First-principles data

ruarsite (RuAsS) (P21/c) was studied in DFT-r2SCAN, where its rms vibrational amplitude of ruthenium along a single axis at T = 0 K equals 0.029 angstrom, its rms vibrational amplitude of arsenic along a single axis at T = 0 K equals 0.035 angstrom and its rms vibrational amplitude of sulfur along a single axis at T = 0 K equals 0.041 angstrom. Within r2SCAN+rVV10, SnGeO3 (R-3) is found to have an rms vibrational amplitude of tin along a single axis at T = 0 K of 0.036 angstrom, an rms vibrational amplitude of germanium along a single axis at T = 0 K of 0.035 angstrom and an rms vibrational amplitude of oxygen along a single axis at T = 0 K of 0.053 angstrom. K2Cd2OSe2 (C2/m, no. 12) was studied in r2SCAN+rVV10, where its rms vibrational amplitude of potassium along a single axis at T = 0 K equals 0.065 angstrom, its rms vibrational amplitude of cadmium along a single axis at T = 0 K equals 0.044 angstrom, its rms vibrational amplitude of oxygen along a single axis at T = 0 K equals 0.074 angstrom and its rms vibrational amplitude of selenium along a single axis at T = 0 K equals 0.047 angstrom. lithium bifluoride (R-3m, no. 166) was studied in DFT-r2SCAN, where its rms vibrational amplitude of lithium along a single axis at T = 0 K equals 0.089 angstrom, its rms vibrational amplitude of hydrogen along a single axis at T = 0 K equals 0.124 angstrom and its rms vibrational amplitude of fluorine along a single axis at T = 0 K equals 0.067 angstrom. Within DFT-r2SCAN, Sr2CaF6 (Immm, no. 71) is found to have an rms vibrational amplitude of strontium along a single axis at T = 0 K of 0.039 angstrom, an rms vibrational amplitude of calcium along a single axis at T = 0 K of 0.048 angstrom and an rms vibrational amplitude of fluorine along a single axis at T = 0 K of 0.062 angstrom. Within DFT-r2SCAN, ZnF2 (Pbcn) is found to have an rms vibrational amplitude of zinc along a single axis at T = 0 K of 0.042 angstrom and an rms vibrational amplitude of fluorine along a single axis at T = 0 K of 0.062 angstrom. Na4HgAs2 (R-3m, no. 166) was studied in r2SCAN+rVV10, where its rms vibrational amplitude of sodium along a single axis at T = 0 K equals 0.077 angstrom, its rms vibrational amplitude of mercury along a single axis at T = 0 K equals 0.043 angstrom and its rms vibrational amplitude of arsenic along a single axis at T = 0 K equals 0.049 angstrom. Within DFT-r2SCAN, BiInTeO6 (P-31c, no. 163) is found to have an rms vibrational amplitude of bismuth along a single axis at T = 0 K of 0.032 angstrom, an rms vibrational amplitude of indium along a single axis at T = 0 K of 0.035 angstrom, an rms vibrational amplitude of tellurium along a single axis at T = 0 K of 0.029 angstrom and an rms vibrational amplitude of oxygen along a single axis at T = 0 K of 0.057 angstrom. Within r2SCAN+U, LiCeO2 (P21/c, no. 14) is found to have an rms vibrational amplitude of lithium along a single axis at T = 0 K of 0.085 angstrom, an rms vibrational amplitude of cerium along a single axis at T = 0 K of 0.032 angstrom and an rms vibrational amplitude of oxygen along a single axis at T = 0 K of 0.059 angstrom. Within DFT-r2SCAN, LiGdCl4 (I41/a, no. 88) is found to have an rms vibrational amplitude of lithium along a single axis at T = 0 K of 0.097 angstrom, an rms vibrational amplitude of gadolinium along a single axis at T = 0 K of 0.038 angstrom and an rms vibrational amplitude of chlorine along a single axis at T = 0 K of 0.061 angstrom. Ba3PtSe2 (Immm) was studied in r2SCAN+rVV10, where its rms vibrational amplitude of barium along a single axis at T = 0 K equals 0.041 angstrom, its rms vibrational amplitude of platinum along a single axis at T = 0 K equals 0.041 angstrom and its rms vibrational amplitude of selenium along a single axis at T = 0 K equals 0.046 angstrom. Within DFT-r2SCAN, cubic magnesium silicide is found to have an rms vibrational amplitude of magnesium along a single axis at T = 0 K of 0.060 angstrom and an rms vibrational amplitude of silicon along a single axis at T = 0 K of 0.052 angstrom. Within DFT-r2SCAN, LaBN2 (P-1) is found to have an rms vibrational amplitude of lanthanum along a single axis at T = 0 K of 0.033 angstrom, an rms vibrational amplitude of boron along a single axis at T = 0 K of 0.051 angstrom and an rms vibrational amplitude of nitrogen along a single axis at T = 0 K of 0.056 angstrom. orthorhombic indium vanadate was studied in DFT-r2SCAN, where its rms vibrational amplitude of indium along a single axis at T = 0 K equals 0.035 angstrom, its rms vibrational amplitude of vanadium along a single axis at T = 0 K equals 0.038 angstrom and its rms vibrational amplitude of oxygen along a single axis at T = 0 K equals 0.059 angstrom. CoMnTeO6 (P42nm, no. 102) was studied in r2SCAN+U, where its rms vibrational amplitude of cobalt along a single axis at T = 0 K equals 0.037 angstrom, its rms vibrational amplitude of manganese along a single axis at T = 0 K equals 0.034 angstrom, its rms vibrational amplitude of tellurium along a single axis at T = 0 K equals 0.027 angstrom and its rms vibrational amplitude of oxygen along a single axis at T = 0 K equals 0.053 angstrom. La2AgAlTe5 (Cmc21, no. 36) was studied in r2SCAN+rVV10, where its rms vibrational amplitude of silver along a single axis at T = 0 K equals 0.060 angstrom, its rms vibrational amplitude of lanthanum along a single axis at T = 0 K equals 0.040 angstrom, its rms vibrational amplitude of aluminum along a single axis at T = 0 K equals 0.055 angstrom and its rms vibrational amplitude of tellurium along a single axis at T = 0 K equals 0.041 angstrom. KLaSi(CN2)4 (P21212, no. 18) was studied in DFT-r2SCAN, where its rms vibrational amplitude of potassium along a single axis at T = 0 K equals 0.072 angstrom, its rms vibrational amplitude of lanthanum along a single axis at T = 0 K equals 0.035 angstrom, its rms vibrational amplitude of silicon along a single axis at T = 0 K equals 0.046 angstrom, its rms vibrational amplitude of carbon along a single axis at T = 0 K equals 0.063 angstrom and its rms vibrational amplitude of nitrogen along a single axis at T = 0 K equals 0.072 angstrom. Within DFT-r2SCAN, TaPd (P4/nmm, no. 129) is found to have an rms vibrational amplitude of tantalum along a single axis at T = 0 K of 0.028 angstrom and an rms vibrational amplitude of palladium along a single axis at T = 0 K of 0.035 angstrom. Within DFT-r2SCAN, copper uranate (P21/c, no. 14) is found to have an rms vibrational amplitude of copper along a single axis at T = 0 K of 0.042 angstrom, an rms vibrational amplitude of uranium along a single axis at T = 0 K of 0.026 angstrom and an rms vibrational amplitude of oxygen along a single axis at T = 0 K of 0.061 angstrom. Within r2SCAN+rVV10, olivine-type Mn2SnSe4 is found to have an rms vibrational amplitude of manganese along a single axis at T = 0 K of 0.055 angstrom, an rms vibrational amplitude of tin along a single axis at T = 0 K of 0.040 angstrom and an rms vibrational amplitude of selenium along a single axis at T = 0 K of 0.045 angstrom. Sr4As2O (I4/mmm, no. 139) was studied in r2SCAN+rVV10, where its rms vibrational amplitude of strontium along a single axis at T = 0 K equals 0.047 angstrom, its rms vibrational amplitude of arsenic along a single axis at T = 0 K equals 0.046 angstrom and its rms vibrational amplitude of oxygen along a single axis at T = 0 K equals 0.076 angstrom. Within DFT-r2SCAN, Zr2TlC (P63/mmc) is found to have an rms vibrational amplitude of zirconium along a single axis at T = 0 K of 0.033 angstrom, an rms vibrational amplitude of thallium along a single axis at T = 0 K of 0.034 angstrom and an rms vibrational amplitude of carbon along a single axis at T = 0 K of 0.054 angstrom. LaInPO (R-3m, no. 166) was studied in DFT-r2SCAN, where its rms vibrational amplitude of lanthanum along a single axis at T = 0 K equals 0.033 angstrom, its rms vibrational amplitude of indium along a single axis at T = 0 K equals 0.039 angstrom, its rms vibrational amplitude of phosphorus along a single axis at T = 0 K equals 0.049 angstrom and its rms vibrational amplitude of oxygen along a single axis at T = 0 K equals 0.059 angstrom. Within r2SCAN+U+rVV10, CrSiF6·4H2O (P21/c) is found to have an rms vibrational amplitude of chromium along a single axis at T = 0 K of 0.050 angstrom, an rms vibrational amplitude of hydrogen along a single axis at T = 0 K of 0.146 angstrom, an rms vibrational amplitude of silicon along a single axis at T = 0 K of 0.047 angstrom, an rms vibrational amplitude of oxygen along a single axis at T = 0 K of 0.073 angstrom and an rms vibrational amplitude of fluorine along a single axis at T = 0 K of 0.068 angstrom.